DFT results

Ag5Br5Cl2 [P-1]
functional: r2SCAN+rVV10
energy above hull (E_hull): 25 meV per atom
atomisation energy per atom: 2.60 eV/atom
density of states at the Fermi level: 0.40 per eV per atom
bare Sommerfeld coefficient: 11.4 mJ/(mol K²)
mass per unit volume: 5.72 g/cc

ScMgRhIn3 [Pmma]
functional: DFT (r2SCAN)
energy above hull (E_hull): 29 meV per atom
atomisation energy per atom: 3.55 eV/atom
density of states at the Fermi level: 0.28 per eV per atom
bare Sommerfeld coefficient: 3.90 mJ/(mol K²)
mass per unit volume: 6.93 g/cc